Calculated properties

## PbSi7C3Ge5 (space group R3m)
DFT-HSE06 results
volume: 18.0 Å³ per atom

## ordered Ba0.5Ca0.5SnO3 (space group P4/mmm)
DFT-PBEsol results
volume: 13.5 Å³ per atom

## Mg3IrPt2In3 (space group P-62m)
DFT-r2SCAN results
volume: 18.5 Å³ per atom

## antiperovskite Co4N, +3% equibiaxial strain in (111)
DFT-PBEsol results
volume: 10.2 Å³ per atom

## Zr2TiCu (space group P4/mmm), +1% equibiaxial strain in (100)
DFT-r2SCAN results
volume: 18.9 Å³ per atom

## La2Fe3Ni (space group R-3m)
DFT-r2SCAN results
volume: 17.8 Å³ per atom

## RbPb(CO3)2 (space group C2/c)
DFT-r2SCAN results
volume: 15.1 Å³ per atom

## Li2CaGdF8 (space group I-4)
DFT-r2SCAN results
volume: 12.2 Å³ per atom

## Ta2WSiC4 (space group P3m1)
HSEsol results
volume: 12.6 Å³ per atom

## La2AgAuO4 (space group P-1), 1/1 superlattice
DFT-HSE06 results
volume: 18.3 Å³ per atom

## RbTlZnSiTe4 (space group I222)
DFT-HSE06 results
volume: 33.0 Å³ per atom

## Sr3Ga10GeO20 (space group C2/m)
DFT-r2SCAN results
volume: 12.8 Å³ per atom

## La7Hf (space group Fm-3m)
DFT-r2SCAN results
volume: 34.3 Å³ per atom

## spinel Y2MgTe4
r2SCAN+rVV10 results
volume: 34.7 Å³ per atom

## LaPd4Ga8 (space group I4/mmm)
DFT-r2SCAN results
volume: 16.7 Å³ per atom

## KBa3Hf2TaO10 (space group P4/mmm)
DFT-r2SCAN results
volume: 15.1 Å³ per atom